Within r2SCAN+rVV10, Ag₂CdSnSe₃S (Pc) is found to have a shear elastic modulus of 12 GPa and a Young's modulus E of 33 GPa.
Within r2SCAN, CaLaAuIn (F-43m) is found to have a shear elastic modulus of 17.4 GPa, a Young's modulus E of 47.0 GPa, a Poisson's ratio σ of 0.36, a ρ of 7.40 g/cm3, a bulk modulus (K) of 54.2 GPa and an A^U of 1.7.
Within r2SCAN, Hf₄AuGaN₂ (P-6m2) is found to have a shear elastic modulus of 101 GPa, a Young's modulus E of 255 GPa, a Poisson's ratio σ of 0.26, a ρ of 13.4 g/cm3, a bulk modulus (K) of 179 GPa and an A^U of 0.02.
potassium dititanate (K₂Ti₂O₅) (Pbam) was studied in r2SCAN, where its shear elastic modulus equals 52 GPa and its Young's modulus E equals 130 GPa.
SrCuGa3 (Cmcm) was studied in r2SCAN, where its shear elastic modulus equals 37.2 GPa, its Young's modulus E equals 93.9 GPa, its Poisson's ratio σ equals 0.26, its ρ equals 6.10 g/cm3, its bulk modulus (K) equals 65.6 GPa and its A^U equals 0.52.
Within r2SCAN, PaNi3 (R-3m) is found to have a shear elastic modulus of 66 GPa and a Young's modulus E of 178 GPa.
Pd₂Ag₂Al (I4/mmm) was studied in r2SCAN, where its shear elastic modulus equals 47 GPa and its Young's modulus E equals 127 GPa.
Within r2SCAN+rVV10, AgAs₃ (R-3m) is found to have a shear elastic modulus of 37 GPa and a Young's modulus E of 98 GPa.
lanthanum monoxide (LaO) (Fddd) was studied in r2SCAN+rVV10, where its shear elastic modulus equals 28.2 GPa, its Young's modulus E equals 73.0 GPa, its Poisson's ratio σ equals 0.29, its ρ equals 5.14 g/cm3, its bulk modulus (K) equals 53.1 GPa and its A^U equals 0.71.
BaLaAgFeO₅ (P4/nmm) was studied in r2SCAN+U, where its shear elastic modulus equals 50 GPa and its Young's modulus E equals 130 GPa.
BaAg4Al4 (I422) was studied in r2SCAN, where its shear elastic modulus equals 35 GPa and its Young's modulus E equals 91 GPa.
Within r2SCAN, Mo₂CoNi₃Si₃ (Pnma) is found to have a shear elastic modulus of 94 GPa and a Young's modulus E of 247 GPa.
BiNi₂Au₅O₁₂ (Cm) was studied in r2SCAN+U, where its shear elastic modulus equals 21 GPa and its Young's modulus E equals 56 GPa.
Ag2MgSnTe4 (I-4) was studied in r2SCAN+rVV10, where its shear elastic modulus equals 12.5 GPa, its Young's modulus E equals 34.2 GPa, its Poisson's ratio σ equals 0.37, its ρ equals 5.46 g/cm3, its bulk modulus (K) equals 42.5 GPa and its A^U equals 0.99.
Mg₂IrAg (Fm-3m) was studied in r2SCAN, where its shear elastic modulus equals 32.2 GPa, its Young's modulus E equals 88.1 GPa, its Poisson's ratio σ equals 0.37, its ρ equals 9.04 g/cm3, its bulk modulus (K) equals 110 GPa and its A^U equals 10.
SrCaCuGa (Amm2) was studied in r2SCAN, where its shear elastic modulus equals 14.6 GPa, its Young's modulus E equals 38.6 GPa, its Poisson's ratio σ equals 0.32, its ρ equals 3.94 g/cm3, its bulk modulus (K) equals 35.5 GPa and its A^U equals 0.42.
Within r2SCAN, HfNbC₂ (P4/nmm) is found to have a shear elastic modulus of 208 GPa and a Young's modulus E of 498 GPa.
Within r2SCAN, Au₄In₂AlSn₃ (P3m1) is found to have a shear elastic modulus of 19.3 GPa, a Young's modulus E of 53.5 GPa, a Poisson's ratio σ of 0.39, a ρ of 10.2 g/cm3, a bulk modulus (K) of 79.7 GPa and an A^U of 0.58.
Within r2SCAN, TiPdAuAl (F-43m) is found to have a shear elastic modulus of 26.1 GPa, a Young's modulus E of 74.5 GPa, a Poisson's ratio σ of 0.42, a ρ of 10 g/cm3, a bulk modulus (K) of 165 GPa and an A^U of 13.
Y2MnNi3Ge4 (P-4m2) was studied in r2SCAN, where its shear elastic modulus equals 59.2 GPa, its Young's modulus E equals 152 GPa, its Poisson's ratio σ equals 0.29, its ρ equals 7.14 g/cm3, its bulk modulus (K) equals 119 GPa and its A^U equals 0.29.
Within r2SCAN, Tb₃Ir₂Ge₃ (Cmcm) is found to have a shear elastic modulus of 55.9 GPa, a Young's modulus E of 144 GPa, a Poisson's ratio σ of 0.29, a ρ of 11.1 g/cm3, a bulk modulus (K) of 115 GPa and an A^U of 0.04.
neodymium(III) iodate (Nd(IO₃)₃) (P2₁/c) was studied in r2SCAN, where its shear elastic modulus equals 24.6 GPa, its Young's modulus E equals 60.5 GPa, its Poisson's ratio σ equals 0.23, its ρ equals 5.50 g/cm3, its bulk modulus (K) equals 35.8 GPa and its A^U equals 0.65. Experimentally, Nd(IO3)3 (phase not stated) has a density of 5.44 g/cm³ (calculated X-ray density).
Within r2SCAN, GdGaF₆ (R-3) is found to have a shear elastic modulus of 21 GPa and a Young's modulus E of 38 GPa.
PbTeSe₃ (P2₁/c) was studied in r2SCAN+rVV10, where its shear elastic modulus equals 8 GPa and its Young's modulus E equals 21 GPa.
Within r2SCAN+rVV10, SbNS (P2₁/c) is found to have a shear elastic modulus of 4.2 GPa, a Young's modulus E of 10.7 GPa, a Poisson's ratio σ of 0.28, a ρ of 3.06 g/cm3, a bulk modulus (K) of 6.4 GPa and an A^U of 11.
Within r2SCAN, Fe5Ir7 (Cmmm) is found to have a shear elastic modulus of 135 GPa, a Young's modulus E of 347 GPa, a Poisson's ratio σ of 0.28, a ρ of 16.8 g/cm3, a bulk modulus (K) of 263 GPa and an A^U of 0.56.
Within r2SCAN, SrPb (Cmcm) is found to have a shear elastic modulus of 19.2 GPa, a Young's modulus E of 47.9 GPa, a Poisson's ratio σ of 0.25, a ρ of 6.70 g/cm3, a bulk modulus (K) of 31.5 GPa and an A^U of 0.54.
Within r2SCAN+rVV10, BeGa₂GeN₄ (Pc) is found to have a shear elastic modulus of 132 GPa and a Young's modulus E of 327 GPa.
Within r2SCAN, Y₂AgZn₇ (P-4m2) is found to have a shear elastic modulus of 27.8 GPa, a Young's modulus E of 75.3 GPa, a Poisson's ratio σ of 0.35, a ρ of 6.82 g/cm3, a bulk modulus (K) of 85.3 GPa and an A^U of 1.2.
Within r2SCAN+rVV10, Sc₂SnO (P6₃/mmc) is found to have a shear elastic modulus of 70 GPa and a Young's modulus E of 176 GPa.
Within r2SCAN, BaInSn₄ (Immm) is found to have a shear elastic modulus of 21.6 GPa, a Young's modulus E of 54.1 GPa, a Poisson's ratio σ of 0.25, a ρ of 6.48 g/cm3, a bulk modulus (K) of 35.6 GPa and an A^U of 0.31.
Within r2SCAN, Y4CuAg2Zn (R-3m) is found to have a shear elastic modulus of 33.0 GPa, a Young's modulus E of 85.8 GPa, a Poisson's ratio σ of 0.30, a ρ of 6.37 g/cm3, a bulk modulus (K) of 71.1 GPa and an A^U of 0.12.